First-principles data

When V$_4$Mn (I4/m) is calculated with HISS, the unit cell volume (10 atoms) is 123.1 Å³.
We ran DFT (PBE) on ScInF6 (R-3) and found that its unit-cell volume (hexagonal axes, 24 atoms) is 413.3 Å³ and its volume per atom is 17.22 Å³.
When Li2RhSb (F-43m) is calculated with HSEsol, the unit cell volume is 231.9 Å³ and the number of formula units Z is 4.
We ran DFT (r2SCAN) on Ti6P2N (C2/m) and found that its volume of the conventional unit cell (Z = 2) is 248.8 Å³ and its volume per atom is 13.82 Å³.
When MgIn$_2$IrO$_6$ (R3) is calculated with DFT (r2SCAN), the conventional cell volume (hexagonal axes) is 348.0 Å³, the number of formula units Z is 3 and the volume per atom is 11.60 Å³.
When CsKRb2I2Br2 (I-4m2) is calculated with PET-OMat-S+D3(BJ) (machine-learned potential), the unit cell volume is 743.8 Å³ and the number of formula units Z is 2.
When CsKCa2Bi2 (Pmn21) is calculated with r2SCAN+rVV10, the unit cell volume (12 atoms) is 472.7 Å³ and the volume per atom is 39.39 Å³.
When LN-type ZnSnO$_3$ is calculated with SCAN+rVV10, the unit cell volume (hexagonal axes) is 335.5 Å³, the number of atoms in the cell is 30 and the volume per atom is 11.18 Å³.
When ordered Cd$_{0.75}$Hg$_{0.25}$TlCl (I$\bar{4}$2m) is calculated with DFT (r2SCAN), the volume of the conventional unit cell (24 atoms) is 713.0 Å³ and the volume per atom is 29.71 Å³.
We ran DFT (LDA) on ordered Al$_{0.25}$In$_{0.75}$OCl (Fmm2) and found that its conventional cell volume is 842.8 Å³ and its number of atoms in the cell is 48.
When ordered W$_{0.75}$Mo$_{0.25}$O$_3$ (Pmmm) is calculated with DFT (PBEsol), the unit cell volume is 220.1 Å³, the number of atoms in the cell is 16 and the volume per atom is 13.76 Å³.
When NaNi$_4$(PO$_4$)$_3$ (Pnnm) is calculated with r2SCAN+U, the unit-cell volume is 931.2 Å³, the number of formula units Z is 4 and the volume per atom is 11.64 Å³.
When BaMnIrAs2 (I-4m2) is calculated with DFT (PBE), the unit cell volume (10 atoms) is 215.5 Å³.
We ran DFT (PBEsol) on GeSi$_2$O$_6$ (C222) and found that its cell volume V is 263.8 Å³ and its number of formula units Z is 2.
When Rb2CuCl3 (I4/mmm) is calculated with MACE-MPA-0 (machine-learned potential), the volume of the unit cell (12 atoms) is 383.0 Å³.
When TaSi$_4$C$_3$Ge$_2$ (P3m1) is calculated with rev-vdW-DF2, the cell volume is 139.7 Å³ and the number of atoms in the cell is 10.
When CoGe$_2$ (I4/mcm) is calculated with DFT (r2SCAN), the unit cell volume (12 atoms) is 164.0 Å³.
We ran DFT (PBE) on PtGe (P2$_1$3) and found that its volume of the unit cell is 134.5 Å³ and its number of formula units Z is 4.
We ran DFT (r2SCAN) on K$_2$Fe$_2$CrSe$_4$ (C2/m) and found that its unit cell volume is 423.0 Å³ and its number of atoms in the cell is 18.
When GaTi$_3$N$_4$ (R$\bar{3}$m) is calculated with DFT (r2SCAN), the unit cell volume (hexagonal axes, 24 atoms) is 228.2 Å³.
When MgSbAs (Cmc2$_1$) is calculated with PET-OMAD-S (machine-learned potential), the unit cell volume is 881.3 Å³ and the number of atoms in the cell is 36.
We ran r2SCAN+D3(BJ)-ATM on Sr2Zn2Sb2O (P63/mmc) and found that its unit cell volume is 333.6 Å³, its number of atoms in the cell is 14 and its volume per atom is 23.83 Å³.
When VCl$_3$ (R$\bar{3}$) is calculated with PBE+D3(BJ), the unit cell volume (hexagonal axes, 24 atoms) is 523.8 Å³.
We ran DFT (PBEsol) on Pd$_6$Ge$_2$Si (P$\bar{6}$) and found that its conventional cell volume is 130.7 Å³ and its number of atoms in the cell is 9.
We ran r2SCAN+U on Sr$_3$LaAgMn$_2$O$_9$ (P3) and found that its unit-cell volume (Z = 3) is 635.5 Å³ and its volume per atom is 13.24 Å³.
When BaCaBiBr (R$\bar{3}$m) is calculated with DFT (PBEsol), the unit-cell volume (hexagonal axes) is 916.6 Å³, the number of atoms in the cell is 24 and the volume per atom is 38.19 Å³.
We ran DFT (PBEsol) on Pd$_2$GeSi (Pmc2$_1$) and found that its unit cell volume is 121.5 Å³ and its number of formula units Z is 2.
When MgCd$_2$S$_2$Se (I$\bar{4}$m2) is calculated with DFT (LDA), the cell volume is 289.7 Å³ and the number of formula units Z is 2.
When BaSrZrTaO$_6$ (P4$_2$/mmc) is calculated with DFT (PBEsol), the conventional cell volume (20 atoms) is 275.5 Å³ and the volume per atom is 13.78 Å³.
We ran r2SCAN+rVV10 on K2LiFeI6 (P21/c) and found that its volume of the unit cell (20 atoms) is 698.4 Å³ and its volume per atom is 34.92 Å³.
We ran r2SCAN+rVV10 on Ba$_5$YO$_6$ (C2/m) and found that its volume of the conventional unit cell (24 atoms) is 463.2 Å³.
We ran PBE+D3 on La2MgTiO6 (P21/c) and found that its conventional cell volume (Z = 2) is 244.0 Å³.